First-principles data

We ran r2SCAN on Sr2Ir4InSn3 [P-4m2] and found that its density of states at the Fermi level is 0.43 per eV per atom.

We ran r2SCAN+rVV10 on HgIn6Te4 [P-1] and found that its density of states at the Fermi level is 0.31 per eV per atom.

We ran r2SCAN on LiY3Rh2 [P-3m1, No. 164] and found that its density of states at the Fermi level is 0.50 per eV per atom.

When CrMn2Fe6 [C2/m] is calculated with r2SCAN, the density of states at the Fermi level is 0.52 per eV per atom.

We ran r2SCAN on ScAg2Al [Fm-3m] and found that its density of states at the Fermi level is 0.37 per eV per atom.

When Y2Ni2Ag [Cmmm, No. 65] is calculated with r2SCAN, the density of states at the Fermi level is 0.77 per eV per atom.

When Y4SnPS2 [P2/m, No. 10] is calculated with r2SCAN, the density of states at the Fermi level is 0.29 per eV per atom.

We ran r2SCAN on PdAuZn6 [P4/mmm, No. 123] and found that its density of states at the Fermi level is 0.22 per eV per atom.

When Sr3In2Sn2 [C2/m] is calculated with r2SCAN, the density of states at the Fermi level is 0.34 per eV per atom.

When Mg4NiGa [C2/c, No. 15] is calculated with r2SCAN, the density of states at the Fermi level is 0.36 per eV per atom.

We ran r2SCAN on La4Cu3Ge [Pmm2, No. 25] and found that its density of states at the Fermi level is 0.83 per eV per atom.

When V2Cr6Mn [C2/m, No. 12] is calculated with r2SCAN, the density of states at the Fermi level is 0.42 per eV per atom.